Calculations on tetragonal Si5C in I-4m2 with optB88-vdW yield a volume of the conventional unit cell (Z = 2) of 200.3 Å³.
With r2SCAN+D3(BJ)-ATM, we obtain for rhombohedral BiNa2RbBr6 in R3 a volume of the conventional unit cell (hexagonal axes) of 1016 Å³, a number of formula units Z of 3 and a volume per atom of 33.86 Å³.
With SevenNet-l3i5 (machine-learned potential), we obtain for monoclinic Al3Ga3Ni2Pt2 in Pm a volume of the conventional unit cell of 152.8 Å³ and a number of formula units Z of 1.
Calculations on rhombohedral Bi7Sb in R3m with LDA yield a volume of the conventional unit cell (hexagonal axes, 24 atoms) of 806.7 Å³.
Calculations on orthorhombic Ni4Sr2Si3Ge in Amm2 with r2SCAN yield a volume of the conventional unit cell of 340.3 Å³ and a number of atoms in the cell of 20.
Calculations on Mn3PtS8 in R-3m with r2SCAN+rVV10 yield a volume of the conventional unit cell (hexagonal axes) of 683.5 Å³ and a number of atoms in the cell of 36.
Calculations on Tl2TeI6 in P21/c with rev-vdW-DF2 yield a volume of the conventional unit cell (Z = 2) of 724.7 Å³ and a volume per atom of 40.26 Å³.
Calculations on orthorhombic Ga3Y2 in Cmcm with r2SCAN yield a volume of the conventional unit cell of 442.4 Å³, a number of formula units Z of 4 and a volume per atom of 22.12 Å³.
Calculations on Mn3Ag2Cu5 in P4/mmm with MACE-MPA-0 (machine-learned potential) yield a volume of the conventional unit cell (10 atoms) of 140.2 Å³.
With PBE, we obtain for monoclinic ScBN2 in Cm a volume of the conventional unit cell of 250.0 Å³ and a number of formula units Z of 6.
Calculations on orthorhombic InNa5O4 in Pmmn with r2SCANh yield a volume of the conventional unit cell (Z = 2) of 301.6 Å³.
With PBEsol, we obtain for tetragonal Ti2PbBaO6 in I4mm a volume of the conventional unit cell of 253.8 Å³ and a number of formula units Z of 2.
With PBEsol, we obtain for IrNiRu2Cu2 in C2/m a volume of the conventional unit cell of 300.2 Å³, a number of formula units Z of 4 and a volume per atom of 12.51 Å³.
Calculations on In5S8 in F-43m with r2SCAN yield a volume of the conventional unit cell (Z = 4) of 1242 Å³.
Calculations on monoclinic CdP2O4F4 in P2/c with r2SCAN+rVV10 yield a volume of the conventional unit cell of 296.3 Å³ and a number of formula units Z of 2.
Calculations on tetragonal Bi2PbTl2 in I4mm with r2SCAN+rVV10 yield a volume of the conventional unit cell (10 atoms) of 307.3 Å³.
Calculations on KGeO6I in P312 with HSE06 yield a volume of the conventional unit cell (9 atoms) of 133.1 Å³.
Calculations on tetragonal Hg4MgTe5 in I-4m2 with r2SCAN+rVV10 yield a volume of the conventional unit cell of 689.0 Å³ and a number of formula units Z of 2.
With r2SCAN, we obtain for orthorhombic Ni2FeTe in Amm2 a volume of the conventional unit cell (Z = 24) of 1466 Å³.
Calculations on triclinic PbZnCu4 in P-1 with PET-OMat-S (machine-learned potential) yield a volume of the conventional unit cell (6 atoms) of 90.95 Å³.
Calculations on monoclinic MgCl2O4 in C2 with r2SCAN yield a volume of the conventional unit cell (Z = 2) of 215.7 Å³ and a volume per atom of 15.41 Å³.
Calculations on C14H12N2Se4 in P-1 with rVV10 yield a volume of the conventional unit cell of 356.7 Å³ and a number of formula units Z of 1.
Calculations on monoclinic ScGeSbTe4 in Cm with rev-vdW-DF2 yield a volume of the conventional unit cell (Z = 2) of 417.1 Å³.
Calculations on rhombohedral Au2TeBr6 in R-3 with MACE-MPA-0+D3(BJ) (machine-learned potential) yield a volume of the conventional unit cell (hexagonal axes, Z = 3) of 820.9 Å³.
With r2SCAN, we obtain for RhAlSi in Pnma a volume of the conventional unit cell (12 atoms) of 172.9 Å³.
Calculations on Ba2SrTi3O9 in P-3m1 with LDA yield a volume of the conventional unit cell (15 atoms) of 180.3 Å³.
Calculations on hexagonal RhMn2Sb3 in P6_322 with r2SCAN yield a volume of the conventional unit cell (Z = 2) of 246.2 Å³ and a volume per atom of 20.52 Å³.
Calculations on cubic PtTi3 in Pm-3n with rev-vdW-DF2 yield a volume of the conventional unit cell of 125.6 Å³ and a number of atoms in the cell of 8.
With rev-vdW-DF2, we obtain for trigonal Pt2ZrSe6 in P-3m1 a volume of the conventional unit cell (Z = 1) of 200.4 Å³.
Calculations on tetragonal Al5Pt4Rh in P4/m with r2SCAN yield a volume of the conventional unit cell of 142.1 Å³ and a number of atoms in the cell of 10.
Calculations on triclinic Fe2NiO4 in P-1 with r2SCAN+U yield a volume of the conventional unit cell (35 atoms) of 364.7 Å³.
Calculations on triclinic In2TlRbSe2 in P-1 with r2SCAN yield a volume of the conventional unit cell of 378.6 Å³, a number of atoms in the cell of 12 and a volume per atom of 31.55 Å³.